{"formula": "Y3N2", "sg": "#166", "xc": "r²SCAN+rVV10", "cell volume V (hexagonal axes, Z = 3) [Å³]": 275.1}
{"formula": "HfAu4Zn3", "sg": "#123", "xc": "N12", "cell volume V (8 atoms) [Å³]": 132.5, "volume per atom [Å³]": 16.56}